Calculated properties

formula, symmetry, theory, result
LiBaAs7, "Ama2, #40", r2SCAN+rVV10, cell volume V 992.5 Å³; number of formula units Z 4
LaPd3Al2, "P6/mmm, #191", DFT (r2SCAN), cell volume V 109.7 Å³; number of atoms in the cell 6
Ba6NiAg, P-31c, DFT (r2SCAN), cell volume V 835.4 Å³; number of formula units Z 2; volume per atom 52.21 Å³
LuTaO4, "P-4m2, #115", PW91, cell volume V 67.58 Å³; number of formula units Z 1; volume per atom 11.26 Å³